First-principles data

Al4CS4 (Cmc2_1) by HSE06 → volume of the unit cell 711.7 Å³, number of formula units Z 4
MgGa5 (P-62m) by r2SCAN → conventional cell volume (Z = 1) 109.1 Å³
GaAl2As3 (I-4m2) by WC → unit cell volume (12 atoms) 278.0 Å³
tetragonal scheelite bismuth vanadate (I4_1/a) by PBEsol → cell volume V 302.0 Å³, number of atoms in the cell 24
cubic perovskite strontium titanate by rigid-ion Morse (force field) → cell volume V 60.36 Å³, number of atoms in the cell 5
cadmium telluride (P6_3/mmc) by PBE → cell volume 116.6 Å³, number of atoms in the cell 4
V3C (Immm) by r2SCAN → cell volume 182.4 Å³, number of atoms in the cell 16
GaAl3Sb2As2 (C2) by r2SCAN+rVV10 → conventional cell volume 410.6 Å³, number of atoms in the cell 16
Au3Ge (Pm-3m) by LDA → volume of the conventional unit cell 68.42 Å³, number of formula units Z 1, volume per atom 17.11 Å³
Zn2Sn2PSb3 (C2) by PBEsol → volume of the unit cell 457.6 Å³, number of atoms in the cell 16, volume per atom 28.60 Å³
B4PBiSb2 (R3m) by N12 → unit cell volume (hexagonal axes) 400.1 Å³, number of formula units Z 3, volume per atom 16.67 Å³
BaBi2 (Fd-3m) by BEEF-vdW → cell volume V 912.7 Å³, number of formula units Z 8